1. lead diselenide (PbSe2) in No. 136: DFT-PBEsol average volume per atom 30.2 Å³/atom
2. RbCsPdC2 in P3m1: DFT-HSE06 average volume per atom 28.5 Å³/atom